First-principles data

Calculations on BaZn6Al2 (P4/mmm) with DFT (r2SCAN) yield a volume-normalised absorption cross-section of a small spherical particle in water over 400–700 nm of 9.4 μm²/μm³ and a volume-normalised absorption cross-section of a small spherical particle in water over 700–1350 nm of 3.4 μm²/μm³.

Calculations on the (011) face of MgSn2F6 (P21/c) (Sn termination above F, from the bulk band edges) with hybrid DFT (HSE06) yield a conduction band minimum below the vacuum level of 2.29 eV.

With r2SCAN+rVV10, we obtain for AuAsS (Pca21) (absolute temperature 300 K) a wavenumber below which vibrational modes carry 50% of the heat current of 37 cm-1 and a wavenumber below which vibrational modes carry 90% of the heat current of 82 cm-1.

Calculations on Ba4RhSbO8 (Cmmm) (absolute temperature 300 K) with DFT (r2SCAN) yield an intragranular κ_lat along the a axis (grain size 100 nm) of 3.3 W/(m·K), a b-axis lattice thermal conductivity of a single 100 nm grain of 1.9 W/(m·K) and an intragrain lattice thermal conductivity along c for a grain size of 100 nm of 3.1 W/(m·K).

With r2SCAN+SOC, we obtain for the (110) face of Ti3Ru2Cu (P4/mmm) (thickness t = 8.6 Å) a near-Fermi-level density of states (DOS, window half-width ≈ 0.2 eV) of 0.825 states/eV per atom.

With DFT (r2SCAN), we obtain for Cd4BeTe5 (R3m) a lowest q = 0 optical phonon frequency ν_opt (minus sign if imaginary) of 21.79 cm-1, a mean clamped-ion dielectric constant of 7.389 and a polarization-averaged long-wavelength refractive index of 2.718.

Calculations on HfV2N (P4/nmm) with hybrid DFT (HSE06) yield a lowest q = 0 optical phonon frequency ν_opt (minus sign if imaginary) of -139.9 cm-1.

Calculations on SrBe(OH)4 (I41/acd) with DFT (r2SCAN) yield a bandgap pressure coefficient α_P of 98.6 meV/GPa, a computed volume deformation potential of the band gap a_V of -3.96 eV, a computed V(∂E_g^dir/∂V) of -3.96 eV and a bulk modulus B of 40.2 GPa.

With hybrid DFT (HSE06), we obtain for CoRuO4 (Cmmm) a HSE06 bulk modulus of 278 GPa, a shear modulus (HSE06) of 145.3 GPa and a modulus of elasticity (HSE06) of 371 GPa.

With r2SCAN+rVV10 shifted to the HSE06 gap, we obtain for Na2HgSiS4 (I-4) a lowest photon energy with direct absorption coefficient α_dir ≥ 1 μm⁻¹ of 3.60 eV, a computed blueshift of the absorption onset from the bandgap of 0.34 eV, a lowest photon energy with direct absorption coefficient α_dir ≥ 10 μm⁻¹ of 3.94 eV, a 589 nm absorption coefficient due to k-conserving transitions of 0.00 per μm and an ideal solar cell efficiency η (thickness L = 0.5 μm, direct absorption) of 0.8 %.

With CHGNet 0.3.0 (machine-learned potential), we obtain for LaYRu2Co2B4 (C222) (+1.5% uniaxial strain along [100], other dimensions held) (remark: without LO-TO splitting) a top zone-centre optical mode of 519 cm-1.

With DFT (r2SCAN), we obtain for MnNiRhSn (I-4m2) a volume-normalised absorption cross-section of a small spherical particle in water over 400–700 nm of 18 μm²/μm³ and a volume-normalised absorption cross-section of a small spherical particle in water over 700–1350 nm of 8.1 μm²/μm³.

Calculations on La5CO4 (I4/m) with DFT (r2SCAN) yield an unscreened intraband plasma energy of 4.99 eV, a minimum unscreened plasma energy over polarizations of 4.86 eV, a lowest plasmon energy ħω_pl of 12.47 eV, a −ε_1/ε_2 at 633 nm of 0.38, a percentage of solar radiation absorbed by an opaque slab of 44 % and a visible light transmission (VLT) through a 10 nm film of 70 %.

Calculations on Sc2In2YN5 (R3m) with r2SCAN+D3(BJ)-ATM yield a hole effective mass (harmonic mean over directions) of 0.429 m_0.

With r2SCAN+rVV10, we obtain for Na2(NH3)H2 (Cm) a minimum N–H interatomic distance of 1.02 Å, a H–H nearest-neighbor distance of 1.88 Å and a minimum Na–H interatomic distance of 2.23 Å.

Calculations on BaSrYNbO6 (P-1) with DFT (r2SCAN) yield an E_above_hull of 13 meV atom⁻¹, a crystal binding energy relative to isolated atoms of 6.52 eV atom⁻¹ and a crystallographic density D_x of 5.71 g/cm3.

Calculations on In2CrSbO8 (Cmmm) with r2SCAN+SOC yield a Cr orbital moment for magnetization along the b axis of -0.011 μB and a m_L(Cr) with spins along the c direction of -0.016 μB.

Calculations on a C-for-As substitution (CAs) in BaGe2As2 (P42mc) (at the chemical potential limit most favorable to the defect) with r2SCAN+rVV10 with HSE06 band edges yield a formation energy E_f of the defect with charge 0 for a Fermi level at the top of the valence band of 3.02 eV and a formation energy E_f of the defect with charge -1 for a Fermi level at the top of the valence band of 3.03 eV.

Calculations on Cs2Ag2TiSe4 (C222) with DFT-PBEsol yield a CBM effective mass of 0.73 m_0.

With DFT (r2SCAN), we obtain for SrAlSiH (P3m1) (at 600 K) a wavenumber below which vibrational modes carry 50% of the heat current of 80 cm-1 and a wavenumber below which vibrational modes carry 90% of the heat current of 271 cm-1.

Calculations on La5PtGe2 (Pbam) with DFT (r2SCAN) yield a principal component of the electric field gradient at the germanium site of -3.20 ×10²¹ V/m², an asymmetry parameter of the electric field gradient at Ge of 0.92, an unsigned quadrupole coupling constant (QCC) of Ge of 15.2 MHz and a highest-frequency Ge NQR line of 2.35 MHz.

Calculations on HfAl2 (P6/mmm) with DFT (r2SCAN) yield a lowest q = 0 optical phonon frequency ν_opt (minus sign if imaginary) of 154.4 cm-1.

Calculations on electrons as charge carriers in Na2SiO3 (sodium metasilicate) (Cmc21) with r2SCAN+SOC yield a peak relaxation-time-normalized power factor at 300 K of 2.9 ×10¹⁰ W/(m K² s), a peak relaxation-time-normalized power factor at 600 K of 8.1 ×10¹⁰ W/(m K² s) and a peak relaxation-time-normalized power factor at 900 K of 15 ×10¹⁰ W/(m K² s).

Calculations on ordered SrGaAlTe0.5S3.5 (Cm) (+1.2% axial strain in the [100] direction) with DFT (r2SCAN) yield a lowest q = 0 optical phonon frequency ν_opt (minus sign if imaginary) of 47.57 cm-1, a mean clamped-ion dielectric constant of 4.715 and a polarization-averaged long-wavelength refractive index of 2.171.